Be2Sn2AsP3 (space group C2) was studied in HSE06 with spin-orbit coupling, where its difference between the direct and fundamental band gaps (HSE06+SOC) equals 0.14 eV and its HSE06 band gap reduction due to spin-orbit coupling equals 0.03 eV.
Within HSE06 with spin-orbit coupling, AgCuGaInTe4 (space group I-4) is found to have a difference between the direct and fundamental band gaps (HSE06+SOC) of 0.00 eV and a HSE06 band gap reduction due to spin-orbit coupling of 0.24 eV.
Within HSE06 with spin-orbit coupling, CuIn5S8 thiospinel is found to have a difference between the direct and fundamental band gaps (HSE06+SOC) of 0.09 eV and a HSE06 band gap reduction due to spin-orbit coupling of 0.01 eV.
CuAl5O8 (space group F-43m) was studied in HSE06 with spin-orbit coupling, where its difference between the direct and fundamental band gaps (HSE06+SOC) equals 0.00 eV and its HSE06 band gap reduction due to spin-orbit coupling equals 0.08 eV.